- AlIrO4 (#109): DFT (r2SCAN) ρ_calc 8.05 g cm⁻³, decomposition energy ΔEd (compound minus competing phases) -5 meV per atom, cohesion energy 5.56 eV/atom, DOS at EF 0.19 per eV per atom
- monoclinic AgO: DFT (r2SCAN) largest eigenvalue of κ_lat (r2SCAN, phonon BTE, T = 300 K) 8.25 W/mK, fraction of bulk lattice thermal conductivity retained at a grain size of 50 nm at room temperature (r2SCAN) 69.2 %
- Sn(NH2)2F2 (C2/m), at 300 K: r2SCAN+rVV10 frequency ω at which the normalized cumulative κL reaches 50% 61 cm-1
- Ba2InGaN (#11): r2SCAN+rVV10 abs. cross section per particle volume (small sphere in water, 400–700 nm) 22 μm²/μm³, abs. cross section per particle volume (small sphere in water, 700–1350 nm) 7.8 μm²/μm³
- Tb2SiCl2 (P-3m1), Fe on Tb's site: r2SCAN+rVV10 with HSE06 band edges unpaired electron count excluding 4f shells at charge -1 4
- La3Zn2Al7 (#166): DFT (r2SCAN) abs. cross section per particle volume (small sphere in water, 400–700 nm) 11 μm²/μm³, abs. cross section per particle volume (small sphere in water, 700–1350 nm) 3.3 μm²/μm³
- Ba2MgGa2P4 (C2/m), P vacancy, site 4i at 0.48 0 0.23: hybrid DFT (HSE06) E(+1/+3) - E_VBM 0.32 eV, E_CBM - E(+1/+3) 0.59 eV
- W7MoSe16 (#187), point defect v_Se, site 6n at 0.5 0.5 0.37: r2SCAN+rVV10 with HSE06 band edges E(−1/0) - E_VBM 1.02 eV, E_CBM - E(−1/0) 0.46 eV
- SiC, Fe migration by the interstitial mechanism, 4H, charge 0, unpaired electrons: 2: hybrid DFT (HSE06) (remark: this method missed its lab check) diffusion barrier in the (0 0 1) plane 2.01 eV
- Tl3MoF7 (Cm): hybrid DFT (HSE06) maximum absolute local magnetic moment on Mo (atomic-sphere integration) 1.16 μB
- Ca3Zr4As3 (#139): DFT (r2SCAN) maximum local moment m_max 0.07 μB, magnetic polarization J 0.00 T, absolute value of the spin polarization at EF 0.00 %, magnetic energy difference ΔE = E_other − EFM (lowest-energy other order) -54 meV per magnetic atom
- Ca3Fe2Mo2O12 (#1): r2SCAN+U E_f -2.39 eV/atom
- Cs2LiAg3F12 (#148): r2SCAN + SOC energy separation of the spin-split valence bands 0.00 meV, valence-band spin-splitting coefficient α 0.00 eV Å, conduction-band spin splitting 0.00 meV, CB spin-splitting coefficient α 0.00 eV Å
- sulvanite-type Cu3TaS4 (P-43m), F on S's site: r2SCAN with HSE06 band edges emission bandwidth at room temperature for hole capture by a center of charge 0 0.39 eV
- Sr11Ge4N6 (P4/nbm): DFT (r2SCAN) K/G 1.43, P-wave velocity VP 4.50 km s⁻¹, S-wave velocity VS 2.71 km s⁻¹, vm 2.99 km s⁻¹, Debye temperature TD 311 K, minimum phonon thermal conductivity 0.67 W/mK
- Sc4Ta2Ga3N3 (#15): DFT (r2SCAN) Drude plasma frequency 2.96 eV, r.m.s. Fermi speed 4.60 ×10⁵ m/s, ρ0 × λ 27.6 ×10⁻¹⁶ Ω m², minimum unscreened plasma frequency 1.27 eV, largest intraband plasma frequency 3.52 eV, best-axis ρλ 19.7 ×10⁻¹⁶ Ω m²